orthorhombic EuPd intermetallic (space group Cmcm) / r2SCAN / unit cell volume 198.4 Å³ / number of atoms in the cell 8 / volume per atom 24.80 Å³
orthorhombic Cd<sub>2</sub>OS (space group Pnma) / r2SCAN / unit cell volume 302.9 Å³ / number of atoms in the cell 16
VGe2W3 (space group P4/mmm) / PBEsol / unit cell volume 88.48 Å³ / number of formula units Z 1
Cu2MnGa (space group Fm-3m) / PBEsol / unit cell volume (16 atoms) 201.5 Å³
trigonal HgSeSn<sub>2</sub>Te<sub>2</sub> (space group P3m1) / AM05 / unit cell volume 169.3 Å³ / number of atoms in the cell 6
ZrZnSi (space group P-6m2) / AM05 / unit cell volume 48.79 Å³ / number of formula units Z 1
rhombohedral ordered Sn<sub>0.125</sub>Si<sub>0.375</sub>Ge<sub>0.5</sub> (space group R3m) / GFN1-xTB (tight binding) / unit cell volume (hexagonal axes, 24 atoms) 581.5 Å³
orthorhombic ZrMoW<sub>2</sub>N<sub>2</sub> (zirconium molybdenum tungsten nitride) (space group Amm2) / MACE-MPA-0 (machine-learned potential) / unit cell volume (12 atoms) 160.2 Å³ / volume per atom 13.35 Å³
rhombohedral InGaMgO<sub>4</sub> (indium gallium magnesium oxide) (space group R3m) / LDA / unit cell volume (hexagonal axes) 241.9 Å³ / number of formula units Z 3
monoclinic YBr<sub>4</sub> (yttrium bromide) (space group C2/m) / r2SCAN+rVV10 / unit cell volume (20 atoms) 800.4 Å³
monoclinic ordered Ga<sub>0.375</sub>Al<sub>0.625</sub>As (space group Cm) / GFN1-xTB (tight binding) / unit cell volume (32 atoms) 720.8 Å³ / volume per atom 22.53 Å³
hexagonal ScGaO<sub>3</sub> (scandium gallium oxide) (space group P6<sub>3</sub>/mmc) / MACE-MPA-0 (machine-learned potential) / unit cell volume 113.7 Å³ / number of formula units Z 2